r²SCAN run on Ba4LaO5 [No. 79] finished: bulk elastic modulus = 75 GPa
MACE-MPA-0 (machine-learned potential) run on Be2CdSe3 [No. 9] finished: average volume per atom = 21.0 Å³/atom
HSE06 with spin–orbit coupling run on CaSc2Te4 [No. 10] finished: undoped electrical conductivity over relaxation time along the best-conducting direction at 300 K = 4.7e-05 ×10¹⁸ per Ω m s, undoped electrical conductivity over relaxation time along the best-conducting direction at 600 K = 0.026 ×10¹⁸ per Ω m s, undoped electrical conductivity over relaxation time along the best-conducting direction at 900 K = 0.29 ×10¹⁸ per Ω m s, σ/τ (no doping, second principal direction, T = 300 K) = 4e-05 ×10¹⁸ per Ω m s, σ/τ (no doping, second principal direction, T = 600 K) = 0.022 ×10¹⁸ per Ω m s, σ/τ (no doping, second principal direction, T = 900 K) = 0.24 ×10¹⁸ per Ω m s
r2SCAN+rVV10 run on AlBN2 [No. 7], under uniaxial strain of +0.5% in the [001] direction finished: average volume per atom = 8.9 Å³/atom
r2SCAN+rVV10 run on NaScPo2 [R-3m] finished: calculated minimum direct band gap = 1.25 eV, calculated Eg^SOC = 0.00 eV
r2SCAN+rVV10 with HSE06 band edges run on Sr5Al2Sb6 [Pnma], Sb vacancy, site 4c at 0.5 0.25 0.91 finished: number of unpaired electrons (q = +1) = 0.00, number of unpaired electrons (q = 0) = 1, number of unpaired electrons (q = -1) = 0.00
r2SCAN with HSE06 band edges run on Na2PdP2O7 [No. 15], missing palladium atom, defect formation energy minimized over growth conditions (remark: further charges may be stable) finished: formation energy at the VBM for charge state -1 = 3.98 eV, formation energy at the VBM for charge state -2 = 6.21 eV
r²SCAN run on AlPS4 [No. 82] (remark: signs depend on the cell's orientation) finished: electro-optic tensor element r41 = 2.75 pm/V, electro-optic tensor element r63 = 2.74 pm/V, electro-optic tensor element r51 = 0.61 pm/V, electro-optic tensor element r13 = 0.44 pm/V